{"compound": "V2RhIr9", "space_group": "P4/mmm", "system": "193Ir Mössbauer spectrum", "method": "DFT-r2SCAN", "site-averaged isomer shift δIS (rel. to Ir metal) [mm/s]": 0.57}
{"compound": "(113)-oriented Pd8GaSn2 surface", "space_group": "P4/mmm, no. 123", "method": "DFT-r2SCAN", "electron work function [eV]": 4.67}
{"compound": "Mn4SiSb2", "space_group": "I4/mcm, no. 140", "method": "DFT-r2SCAN", "absolute local spin moment on Mn including SOC [μB]": 3.56}
{"compound": "Zn2Al5", "space_group": "C2/c, no. 15", "method": "DFT-r2SCAN", "color coordinate L*": 95, "a* value": 0.00, "b* value": -1, "C*": 1}
{"compound": "(311)-oriented Hf2TiO6 surface", "space_group": "P21/c, no. 14", "method": "DFT-r2SCAN", "surface energy γ [J/m²]": 1.32}
{"compound": "TiCoGe", "space_group": "P-62m", "system": "+2.4% biaxial strain in the (0001) plane", "method": "DFT-PBEsol", "spin polarization near EF [%]": 10.59, "largest on-site spin moment [μB]": 0.422, "energy relative to the unstrained structure [meV atom⁻¹]": 8.540, "⟨σ∥⟩ (tension positive) [GPa]": 4.226}
{"compound": "BaI2", "space_group": "P-62m, no. 189", "method": "r2SCAN+rVV10", "computed minimum direct band gap with spin-orbit coupling [eV]": 3.00}
{"compound": "HgMoO4", "space_group": "C2/c", "method": "DFT-r2SCAN", "rms vibrational amplitude of mercury along a single axis at T = 298 K [Å]": 0.101, "rms vibrational amplitude of molybdenum along a single axis at T = 298 K [Å]": 0.085, "rms vibrational amplitude of oxygen along a single axis at T = 298 K [Å]": 0.113}
{"compound": "Ba2La(CO3)3F", "space_group": "P21/m", "method": "DFT-r2SCAN", "Vzz(La) [×10²¹ V/m²]": -6.76, "EFG asymmetry (La)": 0.24, "unsigned quadrupole coupling constant (QCC) of La [MHz]": 33.7, "frequency of the uppermost La NQR line [MHz]": 7.18, "Vzz(F) [×10²¹ V/m²]": 0.96, "EFG asymmetry (F)": 0.88}
{"compound": "Cmcm CrB(010) on C2/m Gd3BiO3(100)", "method": "r2SCAN+rVV10", "minimum distance across the interface d_min [Å]": 2.05, "interfacial dipole [eV]": 1.75}
{"compound": "ordered Mg0.2Cd0.8Te", "space_group": "I-4m2, no. 119", "system": "-2% biaxial strain in the (001) plane", "method": "DFT-PBEsol", "minimum optical phonon frequency ω_min at the Γ point (imaginary modes negative) [1/cm]": 27.33}
{"compound": "Cu3CrS4", "space_group": "I-42m, no. 121", "method": "r2SCAN+SOC", "orbital contribution to the Cr magnetic moment with spins oriented along the c axis [μB]": -0.017, "μ_orb of Cr (spins ∥ a) [μB]": -0.017}
{"compound": "zinc-blende Si0.5Ge0.5", "system": "silicon–germanium divacancy (VSi–VGe), an ordered alloy", "method": "DFT-r2SCAN", "remark": "v_Ge–v_Si can rearrange into a lower defect; v_Ge(0) can rearrange into a lower defect", "complex binding energy (energy released on pairing) for (V_Ge-V_Si)⁺ formed from V_Ge⁰ + V_Si⁺ [eV]": 1.78, "complex binding energy (energy released on pairing) for (V_Ge-V_Si)⁻ formed from V_Ge⁰ + V_Si⁻ [eV]": 1.87}
{"compound": "Y6ScAlN8", "space_group": "P2/m", "system": "neutral Sc interstitial, 32-atom cell, from the pure elements", "method": "DFT-HSE06", "remark": "doubtful: it includes the strain energy of another functional's geometry", "E_f [eV]": 0.68}
{"compound": "LaAgO3", "space_group": "Pbcm, no. 57", "system": "at 600 K", "method": "DFT-r2SCAN", "lattice thermal conductivity κL in the a direction [W/m·K]": 3.2, "lattice thermal conductivity κl in the b direction [W/m·K]": 3.0, "lattice thermal conductivity along the c axis [W/m·K]": 4.9}
{"compound": "Ca3Pd2Zn3", "space_group": "Cmcm, no. 63", "method": "DFT-r2SCAN", "color coordinate L*": 85, "a* value": -1, "b* value": 5, "C*": 5}
{"compound": "TlPtUSe3", "space_group": "Cmcm, no. 63", "method": "r2SCAN+rVV10", "net magnetization [Bohr magnetons per atom]": 0.00}
{"compound": "full-Heusler Co2FeAl", "system": "-3.6% uniaxial strain along [001]", "method": "EAM (force field)", "minimum optical phonon frequency ω_min at the Γ point (imaginary modes negative) [1/cm]": 194.4}
{"compound": "Na2MgZnF6", "space_group": "R3, no. 146", "method": "GW (G₀W₀@PBEsol)", "computed band gap [eV]": 9.23}
{"compound": "YRuZn", "space_group": "Pnma, no. 62", "method": "DFT-r2SCAN", "Vzz(Y) [×10²¹ V/m²]": 2.61, "EFG asymmetry (Y)": 0.65, "Vzz(Ru) [×10²¹ V/m²]": -4.17, "EFG asymmetry (Ru)": 0.41, "unsigned quadrupole coupling constant (QCC) of Ru [MHz]": 46.4, "frequency of the uppermost Ru NQR line [MHz]": 13.5}
{"compound": "YCu2 in contact with AlAs (001)", "method": "DFT-r2SCAN", "interfacial energy σ [J/m²]": -0.20}
{"compound": "Hf2Si in contact with AlGaN2 (10-10)", "method": "DFT-r2SCAN", "interfacial energy σ [J/m²]": -0.03}
{"compound": "Gd7Ir2Te2", "space_group": "Imm2", "method": "r2SCAN+rVV10", "remark": "the magnetic order is undecided", "maximum atomic magnetic moment μ_max [μB]": 7.50, "μ_0M_s [T]": 0.00, "abs(P(EF)) [%]": 0.00, "energy of the lowest non-ferromagnetic order relative to the ferromagnetic state [meV per magnetic atom]": -2}
{"compound": "C17H18ClNO", "space_group": "P-1, no. 2", "method": "r2SCAN+rVV10 shifted to the HSE06 gap", "RI at 589 nm (vibration direction 33° from b)": 1.66, "index of refraction at 589 nm for light polarized 25° from the c-axis": 1.70, "real part of the refractive index at 589 nm with the electric field 50° off the a axis": 1.96}